Computed values

Compound & Symmetry & Functional & Cell volume [Å³] & Number of atoms in the cell & Volume per atom [Å³] \\
\hline
Ta$_{4}$P & I422 & r²SCAN & 173.9 & 10 & 17.39 \\